Q: What does r²SCAN+rVV10 give for Ba2CrS3 (Pnma, No. 62)?
A: The B0 is 46 GPa.

Task: estimate the r²SCAN+U+rVV10 result for LiV3OF11 (P21).
Answer: B0 32 GPa

Q: What does DFT (r2SCAN) give for Na4LiH5 (Immm)?
A: The B0 is 26 GPa.

Task: estimate the DFT (r2SCAN) result for HfZr4Zn (P4/mmm, No. 123).
Answer: B0 93 GPa

Q: What does DFT (r2SCAN) give for Cr3Pd12Zn (P4/mmm)?
A: The B0 is 170 GPa.

Task: estimate the DFT (r2SCAN) result for Y8NiSe3S4 (R-3m, No. 166).
Answer: B0 81 GPa

Q: What does r²SCAN+rVV10 give for C7H8Cl3N4ORe (P-1)?
A: The B0 is 15 GPa.

Q: What does r²SCAN+U give for Fe8O9 (P1)?
A: The B0 is 155 GPa.

Task: estimate the DFT (r2SCAN) result for Cd2ZnO3 (Imm2, No. 44).
Answer: B0 119 GPa

Q: What does r²SCAN+rVV10 give for C8H8N4S (P-1, No. 2)?
A: The B0 is 15 GPa.

Q: What does DFT (r2SCAN) give for Y6CoZn5 (Immm, No. 71)?
A: The B0 is 66 GPa.

Task: estimate the DFT (r2SCAN) result for BaTi(AsO4)2 (P-3, No. 147).
Answer: B0 44 GPa

Task: estimate the MACE-MPA-0 (machine-learned potential) result for K2BaIrO4 (I-4m2, No. 119).
Answer: B0 51 GPa

Q: What does r²SCAN+U give for NiV2O6 (P2/m)?
A: The B0 is 56 GPa.

Q: What does DFT (r2SCAN) give for InCr5S8 (P1)?
A: The B0 is 60 GPa.

Task: estimate the DFT (r2SCAN) result for Mg6Sn2NH (Fm-3m, No. 225).
Answer: B0 65 GPa